crystal, space group, system, method, remark, result
tungsten diselenide, #194, -, "full matrix elements in PBEsol, on HSE06's bands", -, μe from full e–ph matrix elements 360 cm² V⁻¹ s⁻¹
ordered Ta₁.₅Nb₁.₅Ir, #25, -, r²SCAN, -, volume-normalized absorption cross section of a small nanosphere in water (400–700 nm) 9.2 μm²/μm³; volume-normalized absorption cross section of a small nanosphere in water (700–1350 nm) 3.1 μm²/μm³
V₃WSi₂, #42, -, HSE06, -, softest optical mode frequency at q = 0 (negative if unstable) 130.3 cm⁻¹
CuAuAl₂O₄, #187, 1/1 SL, PET-OMat-S (machine-learned potential), -, "Tr(κL)/3 at 300 K 25.89 W/(m K); phonon thermal conductivity perpendicular to the c-axis at 300 K 30.75 W/(m K); c-axis κ_lat at 300 K 16.16 W/(m K); mean phonon thermal conductivity κph at 300 K, excluding phonon-isotope scattering 25.98 W/(m K)"
InVTe₂O₈, #14, -, r2SCAN+U+rVV10, -, enthalpy of formation -1.69 eV per atom
BaYAgSe₃, #11, -, r2SCAN+rVV10, -, me* 0.47 m0
Rh2O3(II)-type alumina, -, self-trapped hole, r²SCAN, -, E_trap 1.03 eV; Et − Ev 2.77 eV; lattice distortion energy 1.74 eV
Ba₂ZnAsN, #11, -, r2SCAN+rVV10, -, phonon contribution to the Helmholtz free energy (T = 50 K) 29 meV atom⁻¹; phonon contribution to the Helmholtz free energy (T = 100 K) 24 meV atom⁻¹; phonon contribution to the Helmholtz free energy (T = 200 K) 1 meV atom⁻¹; phonon contribution to the Helmholtz free energy (T = 298 K) -33 meV atom⁻¹; phonon contribution to the Helmholtz free energy (T = 600 K) -179 meV atom⁻¹; phonon contribution to the Helmholtz free energy (T = 1000 K) -433 meV atom⁻¹
Tl₂TiTeO₆, #146, -, r2SCAN+rVV10, -, atomic volume 16.6 A^3/atom
RbCaCdBr₅, #15, -, r2SCAN+rVV10, -, atomic volume 35.5 A^3/atom
antifluorite Na2S, Fm-3m, "S vacancy, in the growth that favours it most", r2SCAN with HSE06 band edges, further charges may be stable, formation energy at the VBM for charge state +2 -3.24 eV; formation energy at the VBM for charge state +1 -1.77 eV; formation energy at the VBM for charge state 0 0.81 eV
AgZn₂InSe₄, #121, "under biaxial strain of -4.5% in the (001) plane, other dimensions fixed", r²SCAN, -, softest optical mode frequency at q = 0 (negative if unstable) 27.48 cm⁻¹
Mg30CdZnO32, P4/mmm, at 600 K, r²SCAN, -, wavenumber below which modes carry 50% of the heat in a polycrystal with 100 nm grains 124 cm⁻¹; wavenumber below which modes carry 90% of the heat in a polycrystal with 100 nm grains 375 cm⁻¹
ordered GeTe₀.₈₇₅Se₀.₁₂₅, #160, electrons, HSE06 with spin–orbit coupling, -, maximum S²σ/τ at 300 K 16 ×10¹⁰ W/(m K² s); maximum S²σ/τ at 600 K 63 ×10¹⁰ W/(m K² s); maximum S²σ/τ at 900 K 120 ×10¹⁰ W/(m K² s)
HfSeS, #156, -, HSE06 with spin–orbit coupling, -, intrinsic a-axis thermopower at 900 K -29 μV/K; Seebeck tensor component Scc at 900 K without doping 448 μV/K
ordered In₀.₇₅Ga₀.₂₅Te₀.₂₅S₀.₇₅, #6, +1% (001) biaxial strain, HSE06, -, calculated smallest valence-to-conduction band gap at the same k-point 2.090 eV
ScSbNi₂O₆, #146, "under biaxial strain of -1.5% in the (112̄0) plane, other dimensions fixed", PBEsol, not the ground state, softest optical mode frequency at q = 0 (negative if unstable) 171.3 cm⁻¹
Hg₄SnS₄Te, #160, -, r2SCAN+rVV10, -, atomic volume 22.7 A^3/atom
Ca₄Pd₅P₅, #63, -, PBEsol, -, "a-axis plasma energy 3.9 eV; ħω_p,b 2.8 eV; plasma frequency ωp along c 2.4 eV"
Rb2PbUS4, P2/m, -, r2SCAN+rVV10, -, net magnetization 0.00 μ_B/atom
SrZn₂In₂, #139, -, r²SCAN, -, mean Bader charge on strontium atoms 1.38 e; mean Bader charge on zinc atoms -0.44 e; mean Bader charge on indium atoms -0.25 e
Sr₂Cu₅Au₁₂, #166, -, r²SCAN, -, R(450 nm) 48 %; R(550 nm) 59 %; R(633 nm) 71 %; R(650 nm) 74 %
LaPdGaSi, #63, -, PBEsol, -, atomic volume 20.0 A^3/atom
CaAlCl5, C2/c, -, HSE06, -, calculated minimum direct band gap 6.43 eV; calculated Eg (with SOC) 6.42 eV